When CuIn4MnSe8 (R3m) is calculated with HSE06, the total spin moment is 4.00 μB per formula unit. When K2ZnTe2 (Ibam) is calculated with r2SCAN+rVV10, the total magnetic moment is 0.00 μB per formula unit.